First-principles data

Q: What does r²SCAN with HSE06 band edges give for F on O's site in Ba3SrZn2W2O12 [R3m] (site 9b at 0.17 0.83 0.58) (remark: further charges may be stable)?
A: The ZPL (h⁺ capture at q = 0) is 3.67 eV, the lattice relaxation energy for hole capture by the 0 charge state is 0.99 eV, the mean phonon energy ħω for hole capture at q = 0 is 75 meV, the lower limit on the Huang–Rhys factor for hole capture by a center of charge 0 is 13.2, the classical barrier for nonradiative hole capture in charge state 0 is 1.81 eV and the emission peak energy for radiative hole capture in charge state 0 is 2.68 eV.

Q: What does DFT-PBEsol give for VMgNaO4 [Cmcm, No. 63] (remark: without LO-TO splitting)?
A: The highest optical phonon frequency at Γ is 933 cm-1.

Q: What does r²SCAN+rVV10 with HSE06 band edges give for Se on Te's site in Cu2InGaTe2Se2 [C2] (in the growth that favours it most)?
A: The defect formation energy E^f for a mid-gap Fermi level is -0.05 eV.

Q: What does DFT-r2SCAN give for CuRh2Y5 [I4/mcm, No. 140]?
A: The ΔEf is -0.52 eV per atom.